* Ca2La3Ge5 (P2_1/c): DFT-r2SCAN total spin moment per formula unit 0.00 μB
* barium zinc fluoride (Cmc2_1): DFT-r2SCAN net magnetic moment 0.00 μB per formula unit
* Ti2CO2 (C2/c): r2SCAN+rVV10 magnetic moment per formula unit 0.00 μB
* CoMo3 (Immm): LDA+SOC (remark: another spin order may be lower) net magnetic moment 1.06 μB/formula unit
* double perovskite Cs2NaCeCl6: r2SCAN+U magnetic moment 1.0 μB/formula unit
* Mn11FePt4Pd2Ni2 (I4mm): DFT-r2SCAN (remark: doubtful: it relaxed to a cell whose proportions differ from the given one's by over 8%; another spin order may be lower) magnetic moment 51.38 μB per formula unit
* CaZnNF (P4/nmm): DFT-HSE06 net magnetic moment 0.00 μB per formula unit
* FeIr2Pd (R3m): DFT-HSE06 (remark: other calculations of this phase find no net moment) total magnetic moment 3.09 μB/formula unit
* ThSnTe3 (Pnma): r2SCAN+rVV10 magnetic moment per formula unit 0.00 μB
* MnIrGe (Pnma): DFT-r2SCAN magnetic moment 4.01 μB per formula unit
* LaSbSe (Pnma): r2SCAN+rVV10 net moment per formula unit 0.00 μB
* HoCo2NiB2 (Cmmm): DFT-r2SCAN (remark: 4f moments left out) magnetic moment per formula unit 0.00 μB
* Sc2TeSe2 (Immm): DFT-r2SCAN magnetic moment 0.00 μB per formula unit
* cerium tantalate (Cmc2_1): DFT-r2SCAN total magnetic moment 1.00 μB/formula unit
* Na4NbO4 (I4/mmm): DFT-r2SCAN magnetic moment per formula unit 0.00 μB
* Li2ZnVF7 (Imma): PBE+U (remark: another spin order may be lower) total magnetization 2.00 μB per formula unit